Computed values

According to G0W0@HSE06, LaCu₂O₄ (#15) has a smallest same-spin direct gap from G0W0 on top of HSE06 of 2.16 eV, a splitting between majority- and minority-spin conduction band edges in HSE06-based G0W0 of 0.05 eV, a G₀W₀(HSE06) fundamental gap of 2.16 eV and a splitting between majority- and minority-spin valence band edges in HSE06-based G0W0 of 0.90 eV.